Simulation summary

- AgAuSn in #107: OFR2 (remark: doubtful: the k-mesh, or the interpolation on it, may be too coarse) density of states N(E) averaged over approximately EF ± 0.2 eV 0.314 states/eV per atom, avg. Fermi velocity vF 9.734 10⁵ m/s